Task: estimate the r²SCAN result for YAg3Sc2Se6 (C2/m, No. 12).
Answer: calculated band gap E_g 1.5 eV